At the the learned potential PET-OMATPES, at its own relaxed structure and not DFT's level, Th3Ni20B6 (Fm-3m) shows a MLIP-relaxed volume of 11.10 A^3/atom, a MLIP formation energy (MLIP-relaxed structures) of -0.325 eV/atom and a machine-learned force field energy above the hull of competing phases at MLFF-optimised geometries of 65 meV per atom. At the the learned potential PET-MAD, at its own relaxed structure and not DFT's level, HgCd3P2I2 (P21, monoclinic) shows a MLIP-relaxed volume of 33.33 A^3/atom, a MLIP formation energy (MLIP-relaxed structures) of -0.359 eV/atom and a machine-learned force field energy above the hull of competing phases at MLFF-optimised geometries of 18 meV per atom. According to the learned potential PET-MAD, at its own relaxed structure and not DFT's, LiRhPdAs (P4/nmm, tetragonal) has a MLIP-relaxed volume of 13.55 A^3/atom, a MLIP formation energy (MLIP-relaxed structures) of -0.565 eV/atom and a machine-learned force field energy above the hull of competing phases at MLFF-optimised geometries of 31 meV per atom. According to the learned potential PET-MAD, at its own relaxed structure and not DFT's, Ca2Th3C4 (R-3m) has a MLIP-relaxed volume of 20.99 A^3/atom, a MLIP formation energy (MLIP-relaxed structures) of -0.272 eV/atom and a machine-learned force field energy above the hull of competing phases at MLFF-optimised geometries of 102 meV per atom. At the the learned potential PET-MAD, at its own relaxed structure and not DFT's level, Li7BaPd (P-6) shows a MLIP-relaxed volume of 23.92 A^3/atom, a MLIP formation energy (MLIP-relaxed structures) of -0.071 eV/atom and a machine-learned force field energy above the hull of competing phases at MLFF-optimised geometries of 72 meV per atom. According to the learned potential PET-OMATPES, at its own relaxed structure and not DFT's, U2ReOs2 (Immm) has a MLIP-relaxed volume of 18.78 A^3/atom, a MLIP formation energy (MLIP-relaxed structures) of 0.016 eV/atom and a machine-learned force field energy above the hull of competing phases at MLFF-optimised geometries of 177 meV per atom. According to the learned potential PET-OMATPES, at its own relaxed structure and not DFT's, FeZrI4Br2 (P-1) has a MLIP-relaxed volume of 43.70 A^3/atom, a MLIP formation energy (MLIP-relaxed structures) of -0.945 eV/atom and a machine-learned force field energy above the hull of competing phases at MLFF-optimised geometries of 23 meV per atom. At the the learned potential PET-MAD, at its own relaxed structure and not DFT's level, HfNbI8 (P1) shows a MLIP-relaxed volume of 39.45 A^3/atom, a MLIP formation energy (MLIP-relaxed structures) of -0.780 eV/atom and a machine-learned force field energy above the hull of competing phases at MLFF-optimised geometries of 39 meV per atom. At the the learned potential PET-OMATPES, at its own relaxed structure and not DFT's level, GdZr4C3N2 (P4/nmm, tetragonal) shows a MLIP-relaxed volume of 13.30 A^3/atom, a MLIP formation energy (MLIP-relaxed structures) of -1.365 eV/atom and a machine-learned force field energy above the hull of competing phases at MLFF-optimised geometries of 35 meV per atom.